Crystal & Symmetry & Theory & Result \\
\hline
orthorhombic CuSbS & Pnma & HSE06 & conventional cell volume 274.7 Å³; number of formula units Z 4; volume per atom 22.89 Å³ \\
pyrochlore Lu$_2$V$_2$O$_7$ & Fd-3m & r2SCAN+U & conventional cell volume (Z = 8) 971.5 Å³ \\
tetragonal La$_5$SbTe$_4$ & I4/mmm & r2SCAN+rVV10 & conventional cell volume 678.6 Å³; number of atoms in the cell 20; volume per atom 33.93 Å³ \\
Cs2Ni2As2O3(AsO4)2 & P1 & HSE06 & conventional cell volume 355.7 Å³; number of formula units Z 1 \\
trigonal KLaGeF$_6$ & P3 & PBEsol & conventional cell volume (Z = 1) 138.0 Å³; volume per atom 15.33 Å³ \\
SnSSe & P-3m1 & rev-vdW-DF2 & conventional cell volume (Z = 2) 147.7 Å³; volume per atom 24.62 Å³ \\
rhombohedral Hg$_5$S$_3$Te$_2$ & R3m & Stillinger-Weber (force field) & conventional cell volume (hexagonal axes) 844.2 Å³; number of formula units Z 3 \\
YScIr & P-62m & PBEsol & conventional cell volume 189.9 Å³; number of atoms in the cell 9 \\
monoclinic LaNd$_2$Ta$_3$O$_{12}$ & P2$_1$ & r2SCAN+rVV10 & conventional cell volume 960.5 Å³; number of atoms in the cell 72; volume per atom 13.34 Å³ \\
orthorhombic AgTaMoS$_4$ & Cmcm & r²SCAN & conventional cell volume (56 atoms) 1089 Å³ \\
Sr3Pd4Al2 & C2/m & r²SCAN & conventional cell volume 423.9 Å³; number of formula units Z 2 \\
tetragonal USiS & P4/nmm & rVV10 & conventional cell volume 119.3 Å³; number of atoms in the cell 6 \\
trigonal Ni$_2$Cu$_4$Al$_9$ & P-3m1 & PET-OMat-S (machine-learned potential) & conventional cell volume 216.8 Å³; number of formula units Z 1 \\
rhombohedral Mg$_2$HfTiO$_6$ & R3m & PBE & conventional cell volume (hexagonal axes, 30 atoms) 391.9 Å³ \\
rhombohedral LaSc$_2$Ag$_2$Sn$_2$ & R-3m & r²SCAN & conventional cell volume (hexagonal axes) 503.8 Å³; number of formula units Z 3 \\
monoclinic Ca$_5$O$_4$Se & C2/m & r²SCAN & conventional cell volume 337.6 Å³; number of atoms in the cell 20; volume per atom 16.88 Å³ \\